DFT results

Calculations on BiPd2F8 [C2/m, #12] with r2SCAN+rVV10 yield a cell volume of 316.8 Å³ and a number of atoms in the cell of 22.

Calculations on Zn3N2 [P63/mmc, #194] with DFT-PBEsol yield a cell volume of 115.3 Å³ and a number of atoms in the cell of 10.

With r2SCAN+rVV10, we obtain for Ge3SSe2Te3 [P3m1, #156] a cell volume (Z = 1) of 225.6 Å³ and a volume per atom of 25.07 Å³.

With DFT-r2SCAN, we obtain for CsPd5AlS2 [P4/mmm, #123] a cell volume (9 atoms) of 171.7 Å³.

With rSCAN, we obtain for CsCl-type NiAl a cell volume (2 atoms) of 23.49 Å³.

Calculations on Ni7Li3 [C2/m] with MACE-MPA-0 (machine-learned potential) yield a cell volume (20 atoms) of 221.8 Å³.

With DFT-r2SCAN, we obtain for SrY2Si3O10 [P-1, #2] a cell volume (32 atoms) of 411.8 Å³.

With LDA+U, we obtain for Pb2ZrTiO6 [P4mm, #99] a cell volume of 130.3 Å³ and a number of atoms in the cell of 10.

With PET-OMat-S (machine-learned potential), we obtain for NiCu3 [Pmmm, #47] a cell volume of 45.90 Å³, a number of formula units Z of 1 and a volume per atom of 11.47 Å³.

Calculations on Hf2Nb2C2PN [I4/mmm, #139] with vdW-DF-cx yield a cell volume of 204.5 Å³, a number of atoms in the cell of 16 and a volume per atom of 12.78 Å³.

Calculations on CdZnGe2As4 [I-4, #82] with DFT-HSE06 yield a cell volume of 384.5 Å³, a number of atoms in the cell of 16 and a volume per atom of 24.03 Å³.

With PET-OMat-S (machine-learned potential), we obtain for PbTaCSn [P3m1, #156] a cell volume (Z = 1) of 86.36 Å³ and a volume per atom of 21.59 Å³.

With DFT-r2SCAN, we obtain for ThSiN3 [P21/c, #14] a cell volume (Z = 4) of 244.4 Å³.

Calculations on SnBiSbTe4 [P21/m, #11] with r2SCAN+rVV10 yield a cell volume of 469.3 Å³ and a number of formula units Z of 2.

Calculations on Al2PSb [R3m] with DFT-PBEsol yield a cell volume (hexagonal axes) of 295.5 Å³ and a number of formula units Z of 3.

With PET-MAD-S 1.6 (machine-learned potential), we obtain for Au2CuSb2Sn [R3m, #160] a cell volume (hexagonal axes) of 424.5 Å³ and a number of atoms in the cell of 18.

With DFT-r2SCAN, we obtain for AuCu2Zn [P4/mmm, #123] a cell volume of 54.09 Å³ and a number of formula units Z of 1.

Calculations on Ga3As2Sb [I-4m2, #119] with PET-OMAD-S (machine-learned potential) yield a cell volume (12 atoms) of 294.8 Å³ and a volume per atom of 24.57 Å³.

With MACE-MPA-0 (a learned potential that was trained on PBE), at its own relaxed structure and not DFT's, we obtain for alamosite (PbSiO3) a cell volume (60 atoms) of 939.0 Å³.

Calculations on Au3AgIn3Sn2 [C2221, #20] with SevenNet-0 (machine-learned potential) yield a cell volume (36 atoms) of 889.2 Å³ and a volume per atom of 24.70 Å³.

Calculations on SrNiPt3B [P6/mmm, #191] with DFT-r2SCAN yield a cell volume (Z = 2) of 190.8 Å³.

Calculations on Mg2MnH7 [P42] with DFT-r2SCAN yield a cell volume of 145.6 Å³, a number of formula units Z of 2 and a volume per atom of 7.280 Å³.

With DFT-r2SCAN, we obtain for Rb2PbCl6 [Fm-3m, #225] a cell volume (Z = 4) of 1084 Å³.

With DFT (LDA), we obtain for AgZn2InO4 [I-42m, #121] a cell volume (16 atoms) of 210.5 Å³.

Calculations on TbScSe2 [R-3m, #166] with DFT-r2SCAN yield a cell volume (hexagonal axes) of 265.7 Å³ and a number of atoms in the cell of 12.

With DFT-PBEsol, we obtain for fcc In a cell volume of 102.5 Å³, a number of atoms in the cell of 4 and a volume per atom of 25.63 Å³.

With PET-OMat-S (machine-learned potential), we obtain for Pd2B [I4/mcm, #140] a cell volume (12 atoms) of 143.7 Å³.

With DFT-PBE, we obtain for BaFe2HfO6 [R3] a cell volume (hexagonal axes, 30 atoms) of 382.3 Å³.

With PET-OMAD-S (machine-learned potential), we obtain for Ga4N3As [Cm] a cell volume (16 atoms) of 221.3 Å³.

Calculations on Tl3AsSe3 [R3m, #160] with SevenNet-l3i5 (machine-learned potential) yield a cell volume (hexagonal axes) of 665.7 Å³ and a number of formula units Z of 3.

Calculations on Mo3VS8 [P63/mmc, #194] with GFN1-xTB (tight binding) (remark: doubtful: it relaxed to a cell whose proportions differ from the given one's by over 8%) yield a cell volume (Z = 2) of 408.5 Å³ and a volume per atom of 17.02 Å³.

Calculations on Sc2NiAl8 [P4/mmm, #123] with MS2 yield a cell volume of 180.4 Å³ and a number of formula units Z of 1.